Mg2Au2Al (space group No. 127) / r²SCAN / average net Bader charge per Mg atom: 1.60 e / average net Bader charge per Au atom: -2.24 e / average net Bader charge per Al atom: 1.28 e
FeP3O9 (space group No. 9) / r2SCAN+U / G: 49 GPa / Young's modulus E: 115 GPa
Gd2MoO6 (space group No. 121) / r²SCAN / shortest Mo–O bond length: 1.76 Å / shortest Gd–O bond length: 2.31 Å
interface of GaAs with GaAs0.75Sb0.25 on a (001) AlAs0.9375P0.0625 substrate / HSE06+SOC / conduction-band offset (GaAs0.75Sb0.25 minus GaAs): 0.021 eV / valence-band offset (GaAs minus GaAs0.75Sb0.25): -0.381 eV / calculated band gap Eg of GaAs: 1.300 eV / calculated band gap Eg of GaAs0.75Sb0.25: 0.940 eV
Zr2Ti2CN3 (space group No. 160), +1.2% uniaxial strain along [0001] / CHGNet 0.3.0 (machine-learned potential) / total energy per atom referenced to zero strain: 0.771 meV atom⁻¹ / uniaxial stress (+ tensile, − compressive): 1.876 GPa
CsSmZnTe3 (space group No. 63) / r2SCAN+rVV10 / formation enthalpy: -1.3 eV/atom
LaCo2BGe (space group I4mm) / LDA / electronic density of states near the Fermi level (within about 0.2 eV): 0.553 states/eV per atom
MnPdVSe4 (space group Cm) / r²SCAN / ρ_calc: 6.17 g/cm³
Mg4Ir2GeSi (space group P-6m2) / r²SCAN / maximum phonon energy: 50 meV
SrNiPdSb2 (space group No. 129) / r²SCAN / formation enthalpy: -0.7 eV/atom
MgNi2Si (space group Pnma) / r²SCAN / occupation n_3d per Ni atom: 9.0 / mean energy of the filled nickel 3d states measured from the Fermi level: -1.99 eV / occupation n_3p per Si atom: 3.5 / mean energy of the filled silicon 3p states measured from the Fermi level: -4.09 eV
LaWO4 (space group No. 15) / SevenNet-0 (machine-learned potential) / atomic volume: 14 A^3/atom
ScGaCr2O6 (space group No. 146), at 600 K / r2SCAN+U / cutoff frequency for 50% of the phonon heat transport: 87 cm^-1 / cutoff frequency for 90% of the phonon heat transport: 256 cm^-1
VPd3 on a diamond (100) substrate / r2SCAN with HSE06 band edges (remark: this method failed its lab check) / Schottky barrier height for electrons: 4.04 eV / Schottky barrier height for holes: 1.26 eV
Zr3MnGa3 (space group No. 12) / r²SCAN / DOS(EF): 0.47 per eV per atom
BaBi2Si3O9(TeO3) (space group No. 198) / r²SCAN / B0: 72 GPa
Sc5Zn4Al (space group P4/mmm) / r²SCAN / G: 49.9 GPa / Young's modulus E: 125 GPa / Poisson's ratio (μ): 0.25 / ρ_calc: 4.58 g/cm³ / B: 82.5 GPa / universal anisotropy index (5G_V/GR + KV/KR − 6): 1.8
Rb3KMn2Cl8 (space group P-3m1) / r2SCAN+U+rVV10 / electron density-of-states effective mass: 0.51 m0 / conduction band effective density of states Nc at room temperature: 9.2e+18 per cm³ / energy offset of the next same-spin conduction band: 0.54 eV / effective mass (holes): 8.8 m0 / hole density-of-states effective mass: 13 m0 / valence band effective density of states Nv at room temperature: 1.1e+21 per cm³
Ba3La4O9 (space group No. 146) / r²SCAN / ρ_calc: 5.84 g/cm³ / ΔE vs. competing phases: 55 meV atom⁻¹ / cohesion energy: 6.25 eV/atom
Co4Ag3Al (space group No. 8) / LDA (remark: doubtful: it includes the strain energy of another functional's geometry) / formation enthalpy: 0.1 eV/atom
aragonite-type PbCO3, oxygen vacancy, site 8d at 0.09 0.04 0.82 / HSE06 (remark: further charges may be stable) / (+2/0) transition level above the valence band: 2.71 eV / (+2/0) transition level below the conduction band: 1.92 eV
RbCd5 (space group No. 191) / PBEsol (remark: without LO-TO splitting) / highest Γ-point phonon frequency: 147 cm^-1
(010)-oriented Ca2Zn3Sn6 surface (space group No. 63) / r²SCAN / surface energy: 0.5 J/m²
Cu5Ga (space group No. 155) / r²SCAN / formation enthalpy: -0.1 eV/atom
I-42d AgAlTe2(101) on I41/amd YVO4(100) / r2SCAN+rVV10 with HSE06 band edges / valence-band offset (AgAlTe2 minus YVO4): 3.63 eV / conduction-band offset (AgAlTe2 minus YVO4): 1.14 eV
C17H12BrClN2O (space group P-1) / r2SCAN+rVV10 shifted to the HSE06 gap / optical absorption edge at 1 μm⁻¹ (direct transitions only): 3.52 eV / calculated absorption edge offset above Eg: 0.03 eV / optical absorption edge at 10 μm⁻¹ (direct transitions only): 4.29 eV / direct contribution to the absorption coefficient at 589 nm: 0.00 per μm / ideal solar cell efficiency for a 0.5 μm thick absorber with direct absorption only: 1.1 %
CoSi2/Si(001) contact with a half-occupied Co interface layer and Bi dopant atoms on interfacial Si sites, 1.69×10¹⁴ per cm² / r²SCAN (remark: the contact is strongly strained; an idealized interface; this method failed its lab check) / relative energy E_rel on an interior Si lattice site (main interface site taken as zero): 1.05 eV / substitutional impurity energy in the seventh atomic plane of silicon, referenced to the principal interface site: 0.94 eV / relative energy (Si site in the 3rd Si atomic layer vs. main interface site): 0.61 eV / solute energy relative to the main interface site (Si site, second atomic layer on the Si side): 0.43 eV / substitutional impurity energy in the first atomic plane of silicon, referenced to the principal interfacial site: 0.33 eV / substitutional impurity energy on the silicon site in the second atomic plane of CoSi2, referenced to the principal interface site: 0.00 eV
InGa5NPBi4 (space group No. 25) / MACE-MPA-0 (machine-learned potential) / Hill shear modulus: 18.64 GPa / VRH Young's modulus: 49.47 GPa / Hill-averaged Poisson ratio: 0.327 / polycrystalline longitudinal sound velocity: 3.230 km/s / transverse wave speed cT in a polycrystalline solid: 1.637 km/s / Debye temperature from elastic wave velocities: 182.7 K
Ba7AgBi2O2 (space group No. 139) / r2SCAN+rVV10 / C11: 62.6 GPa / C12: 27.5 GPa / C13: 22.2 GPa / C33: 50.0 GPa / C44: 18.2 GPa / C66: 22.3 GPa
(101)-oriented BaZn2Si2 surface (space group No. 139), terminated by a half-occupied layer of Ba, with Zn beneath / r²SCAN / vacuum work function: 2.0 eV
Y6In3O2 (space group No. 139), +2.4% biaxial strain in the (001) plane / r2SCAN+D3(BJ)-ATM / electronic density of states near the Fermi level (within about 0.4 eV): 0.423 states/eV per atom / total energy per atom referenced to zero strain: 10.36 meV atom⁻¹ / mean in-plane stress (negative in compression): 2.912 GPa
Sc2Br3Cl (space group No. 12) / r2SCAN+rVV10 shifted to the HSE06 gap / RI at 589 nm (along b): 1.90 / refractive index at 589 nm normal to the bc plane: 2.09 / refractive index at 589 nm for light polarized along c: 2.95